Simulation summary

According to r²SCAN+D3(BJ)-ATM, the (100) surface of Sc5Sb4S (I4/mmm) (8.1 Å film) has an electron work function of 3.9 eV.

According to EV93, the (100) Al5NbNi2 surface (I4/mmm) (film thickness 3.9 Å) has an electron work function of 4.0 eV.

At the r2SCAN level, the (151) IrMn2 surface (Cmmm) shows an electron work function of 4.5 eV.

According to r2SCAN, the (111) surface of MnAg3 (Pm-3m) has an electron work function of 4.4 eV.

According to r2SCAN, the (100) Pd7Se4 surface (P21212) (Pd-terminated, with Se beneath) has an electron work function of 4.9 eV.

According to SCAN+rVV10, the (010) Al5Ir6Zr surface (Cmmm) (film thickness 18.8 Å) has an electron work function of 5.2 eV.

At the HSE06 level, the (10-10) surface of Sc3CoAl3Sn2 (P-62m) (12.0 Å film) shows an electron work function of 3.8 eV.

According to r2SCAN, the (100) Co2GeZn surface (Fm-3m) (terminated by half a layer of ZnGe, with 2 Co beneath) has an electron work function of 4.3 eV.

According to r2SCAN, the (210) Co4NbZr surface (F-43m) has an electron work function of 4.0 eV.

According to r2SCAN, the (2-1-19) AsCuO3 surface (R-3) (O-terminated, with Cu2As2O4 beneath) has an electron work function of 5.6 eV.

According to r2SCAN, the (001) surface of Li4Ag4In (I4/mmm) has an electron work function of 3.6 eV.

According to r2SCAN, the (131) CeGe2Ni surface (Cmcm) (Ni-terminated, with Ge beneath) has an electron work function of 3.8 eV.